Calculated properties

We ran SevenNet-l3i5 (machine-learned potential) on Sn4Se2STe (Cmmm) and found that its volume of the conventional unit cell is 449.0 Å³ and its number of atoms in the cell is 16. When rhombohedral Ti2Co3Mg2 (R3m, no. 160) is calculated with PBEsol, the volume of the conventional unit cell (hexagonal axes, 21 atoms) is 300.7 Å³. When FeGa4N5 (Cmc21) is calculated with r2SCAN+rVV10, the volume of the conventional unit cell (40 atoms) is 452.0 Å³. When tetragonal Ru4IrCoSi2 (P-4m2, no. 115) is calculated with HSE06 (remark: doubtful), the volume of the conventional unit cell (Z = 1) is 106.2 Å³ and the volume per atom is 13.28 Å³. When orthorhombic Na7O2(PO4) (Ibam, no. 72) is calculated with r²SCAN, the volume of the conventional unit cell (Z = 4) is 769.4 Å³. When trigonal NaInAl2Br8 (P-3m1, no. 164) is calculated with r2SCAN+rVV10, the volume of the conventional unit cell is 442.8 Å³, the number of atoms in the cell is 12 and the volume per atom is 36.90 Å³. We ran r²SCAN on kagome-staircase Ni3V2O8 and found that its volume of the conventional unit cell is 547.6 Å³ and its number of formula units Z is 4. When triclinic Au4Ag3CdIn (P1, no. 1) is calculated with r²SCAN, the volume of the conventional unit cell (9 atoms) is 162.7 Å³. We ran r2SCAN+SOC on tetragonal Ti4WPd3 (P4/mmm, no. 123) and found that its volume of the conventional unit cell is 125.4 Å³ and its number of formula units Z is 1. We ran SevenNet-0 (machine-learned potential) on tetragonal RuNiIr (I4mm, no. 107) and found that its volume of the conventional unit cell (6 atoms) is 78.62 Å³ and its volume per atom is 13.10 Å³. When monoclinic MnSiTe3 (Cc, no. 9) is calculated with r²SCAN, the volume of the conventional unit cell (Z = 4) is 624.6 Å³ and the volume per atom is 31.23 Å³. When monoclinic Si3Se4 (C2/m, no. 12) is calculated with PBEsol, the volume of the conventional unit cell is 286.4 Å³ and the number of atoms in the cell is 14. We ran MEAM (force field) on monoclinic Fe3CoNi8 (P2/m, no. 10) and found that its volume of the conventional unit cell (12 atoms) is 134.8 Å³ and its volume per atom is 11.24 Å³. When rocksalt LaSe is calculated with PBEsol, the volume of the conventional unit cell is 218.1 Å³ and the number of formula units Z is 4. We ran HSEsol on K2Hg3Sn2S8 (Aea2) and found that its volume of the conventional unit cell is 1642 Å³, its number of formula units Z is 4 and its volume per atom is 27.36 Å³. When chalcopyrite ZnSnSb2 is calculated with PBEsol, the volume of the conventional unit cell (16 atoms) is 496.3 Å³ and the volume per atom is 31.02 Å³. We ran PET-OMat-S (machine-learned potential) on hexagonal EuPt (P6_3/mmc, no. 194) and found that its volume of the conventional unit cell is 104.2 Å³ and its number of formula units Z is 2. We ran r²SCAN on trigonal Nb2W3Ta4 (P-3m1, no. 164) and found that its volume of the conventional unit cell is 154.4 Å³ and its number of formula units Z is 1. When orthorhombic BaNiSn4 (Cmcm, no. 63) is calculated with r²SCAN, the volume of the conventional unit cell is 613.7 Å³ and the number of atoms in the cell is 24. When Ge3Pb5C5Sn3 (P3m1) is calculated with rev-vdW-DF2, the volume of the conventional unit cell is 356.7 Å³ and the number of atoms in the cell is 16. When monoclinic CuTaF6 (C2/m, no. 12) is calculated with r2SCAN+rVV10, the volume of the conventional unit cell is 223.9 Å³ and the number of formula units Z is 2. We ran r²SCAN on monoclinic Ba7In2Se6F8 (C2/m, no. 12) and found that its volume of the conventional unit cell is 1116 Å³, its number of atoms in the cell is 46 and its volume per atom is 24.27 Å³. When rhombohedral Rb4BaPu3O12 (R-3, no. 148) is calculated with r2SCAN+U, the volume of the conventional unit cell (hexagonal axes) is 1034 Å³ and the number of formula units Z is 3. We ran PBE on MgCrF4 (Cmmm) and found that its volume of the conventional unit cell is 146.3 Å³ and its number of atoms in the cell is 12.